Simulation summary

Y2TaC2 [C2/c] by r²SCAN -> net moment 0.00 μB per atom
Hf6GaSn [Pm-3] by r²SCAN -> net moment 0.09 μB per atom
Cs2(AsF6)F2 [C2/m] by r²SCAN -> net moment 0.09 μB per atom
BiCu2O4 [I4_1/a] by r²SCAN -> net moment 0.00 μB per atom
Ta4PtC4 [I4/m] by GGA-PBEsol -> net moment 0.00 μB per atom
Tl2HgPuCl6 [R3] by r2SCAN+rVV10 -> net moment 0.40 μB per atom
MnIn3Cl5 [I4/mcm] by r2SCAN+U+rVV10 -> net moment 0.00 μB per atom
MgV2O4 [P1] by r2SCAN+U -> net moment 0.00 μB per atom
Mg8Au6Al [R-3] by r²SCAN -> net moment 0.00 μB per atom
PbOsF6 [R-3] by r²SCAN -> net moment 0.25 μB per atom
L12 Fe3Ge, +1% [001] uniaxial strain by WC -> net moment 1.55 μB per atom [experiment: unstrained Fe3Ge (cubic L1_2 (ε1), Pm-3m): saturation moment per atom 1.65 μB (0 K)]
KLiMnCl6 [P312], (11-20) surface, 12.5 Å film by HSE -> net moment 0.33 μB per atom
lead nickel vanadate (PbNi2V2O8) [I4_1cd] by r2SCAN+U -> net moment 0.00 μB per atom
MnVSe3 [P2_1/m], under biaxial strain of +2.25% in the (001) plane, other dimensions fixed by DFT-LDA -> net moment 0.00 μB per atom
RuBrCl5 [C2/c] by r2SCAN+rVV10 -> net moment 0.00 μB per atom
HfNbV4 [F-43m] by r²SCAN (remark: the magnetic order is undecided) -> net moment 0.31 μB per atom
FeTaO4 [I-4m2], -3.6% biaxial strain in the (001) plane, other dimensions held by r2SCAN0 -> net moment 0.00 μB per atom
K5TcO4F2 [Amm2] by r²SCAN -> net moment 0.00 μB per atom
Pd8Al2Sb [C2/m] by r²SCAN -> net moment 0.00 μB per atom
Co4Pt2Cu3Ni3 [Pmm2], 1 + 1 superlattice by DFT-LDA -> net moment 0.75 μB per atom
La5Si2C2 [Pbam] by r²SCAN -> net moment 0.00 μB per atom
Zn3Bi [R-3m] by r2SCAN+rVV10 -> net moment 0.00 μB per atom
MnFe2Pt [I-4m2], fixed MoFe2Pt cell by HSE -> net moment 2.66 μB per atom
NiTi2V2N3 [Cmcm] by r²SCAN -> net moment 0.00 μB per atom
Al2SiO5 [C2/c] by SCAN -> net moment 0.00 μB per atom
WAl [Pm-3m] by r²SCAN (remark: the magnetic order is undecided) -> net moment 0.00 μB per atom
LaFeIrSn2 [I-4m2] by MS-PBEl (remark: not the ground state) -> net moment 0.51 μB per atom
CuZnRhF6 [P4_2nm] by r²SCAN -> net moment 0.00 μB per atom
cobalt difluoride (CoF2) [P4_2/mnm] by r2SCAN+rVV10 (remark: in its own antiferromagnetic order) -> net moment 0.00 μB per atom
RhCo3Ni2Pt6 [I4/mmm] by PBEsol+SOC -> net moment 0.72 μB per atom
BaCu3O4 [Cmmm], (010) plane strained biaxially by +1% by r²SCAN -> net moment 0.12 μB per atom
KCu2H3P2O8F2 [C2/m] by r2SCAN+U+rVV10 (remark: the magnetic order is undecided) -> net moment 0.11 μB per atom